DFT results

TiPdPtCu (F-43m, no. 216) / r²SCAN / titanium 3d density of states at the Fermi energy per eV per titanium atom 1.09 / palladium 4d density of states at the Fermi energy per eV per palladium atom 0.30 / platinum 5d density of states at the Fermi energy per eV per platinum atom 0.27 / copper 3d density of states at the Fermi energy per eV per copper atom 0.092
Ti4MnPd15 (P4/mmm) / r²SCAN / titanium 3d density of states at the Fermi energy per eV per titanium atom 0.32 / manganese 3d density of states at the Fermi energy per eV per manganese atom 0.14 / palladium 4d density of states at the Fermi energy per eV per palladium atom 0.12
MgAuGe (F-43m, no. 216) / r²SCAN / gold 5d density of states at the Fermi energy per eV per gold atom 0.093 / germanium 4s density of states at the Fermi energy per eV per germanium atom 0.039 / germanium 4p density of states at the Fermi energy per eV per germanium atom 0.69
MgCo6SbAs3 (P-6m2, no. 187) / r²SCAN / cobalt 3d density of states at the Fermi energy per eV per cobalt atom 0.54 / antimony 5s density of states at the Fermi energy per eV per antimony atom 0.027 / antimony 5p density of states at the Fermi energy per eV per antimony atom 0.19 / arsenic 4s density of states at the Fermi energy per eV per arsenic atom 0.026 / arsenic 4p density of states at the Fermi energy per eV per arsenic atom 0.18
CaSc4Sb5 (Immm, no. 71) / r²SCAN+rVV10 / calcium 3d density of states at the Fermi energy per eV per calcium atom 0.12 / scandium 3d density of states at the Fermi energy per eV per scandium atom 0.17 / antimony 5s density of states at the Fermi energy per eV per antimony atom 0.003 / antimony 5p density of states at the Fermi energy per eV per antimony atom 0.27
Ca4PtAu (P4/mmm, no. 123) / r²SCAN / calcium 3d density of states at the Fermi energy per eV per calcium atom 0.27 / platinum 5d density of states at the Fermi energy per eV per platinum atom 0.056 / gold 5d density of states at the Fermi energy per eV per gold atom 0.021
CuAuO2 (C2/m, no. 12) / r²SCAN / copper 3d density of states at the Fermi energy per eV per copper atom 0.60 / gold 5d density of states at the Fermi energy per eV per gold atom 0.27 / oxygen 2p density of states at the Fermi energy per eV per oxygen atom 0.42
Ti6Mn5Fe (Immm, no. 71) / r²SCAN / titanium 3d density of states at the Fermi energy per eV per titanium atom 0.58 / manganese 3d density of states at the Fermi energy per eV per manganese atom 0.90 / iron 3d density of states at the Fermi energy per eV per iron atom 0.57